formula, space group, theory, result
21H-CSi, -, SevenNet-0 (machine-learned potential), unit cell volume (42 atoms) 440.8 Å³; volume per atom 10.49 Å³
Mn3Pd12Zr, P4/mmm, r2SCAN meta-GGA, unit cell volume 242.6 Å³; number of atoms in the cell 16
tetragonal Pt2Si, -, r2SCAN+D3(BJ)-ATM+SOC, unit cell volume (Z = 2) 91.78 Å³; volume per atom 15.30 Å³
Nb4SiZn, P4/mcc, r2SCAN meta-GGA, unit cell volume 197.9 Å³; number of atoms in the cell 12; volume per atom 16.49 Å³
B4CoFeNi6, Amm2, PET-OMat-S (machine-learned potential), unit cell volume (24 atoms) 209.9 Å³; volume per atom 8.747 Å³
Al2GaN4Sc, Pmm2, DFT (PBEsol), unit cell volume 92.71 Å³; number of atoms in the cell 8
Ba4Cr2MoO12W, R-3m, r2SCAN+U, unit cell volume (hexagonal axes) 780.0 Å³; number of formula units Z 3
FeO6Sb2Sc, P-1, r2SCAN+U+rVV10, unit cell volume (80 atoms) 1126 Å³; volume per atom 14.07 Å³
CaIrSn, P4/nmm, r2SCAN+SOC, unit cell volume 138.6 Å³; number of formula units Z 2
BiIn7, Fm-3m, r2SCAN meta-GGA, unit cell volume (32 atoms) 876.2 Å³
Co3PtSi4Zr2, P-4m2, HISS, unit cell volume (Z = 1) 135.4 Å³
CuFe2O2F4, P42/mnm, r2SCAN+rVV10, unit cell volume 194.0 Å³; number of formula units Z 2